Q: What does r2SCAN give for a-Ba$_2$Ta$_2$O$_7$ deposited on GaN (remark: a learned potential made the glass)?
A: The dielectric layer mass density is 6.062 g/cc and the optical permittivity of the dielectric is 3.246.

Q: What does r2SCAN give for amorphous Ta0.9Ga0.1O2.4 on 4H-SiC (remark: a learned potential made the glass)?
A: The dielectric layer mass density is 6.617 g/cc and the optical permittivity of the dielectric is 3.832.

Q: What does r2SCAN give for a-Sn$_{0.6}$Nb$_{0.4}$O$_{1.34}$N$_{0.57}$ deposited on Si (remark: a learned potential made the glass; this method failed its lab check)?
A: The dielectric layer mass density is 5.226 g/cc and the optical permittivity of the dielectric is 5.060.

Task: estimate the r2SCAN result for a-Si$_{0.9}$Dy$_{0.1}$O$_{1.19}$N$_{0.51}$ deposited on 4H-SiC (remark: a learned potential made the glass).
Answer: dielectric layer mass density 2.982 g/cc and optical permittivity of the dielectric 2.707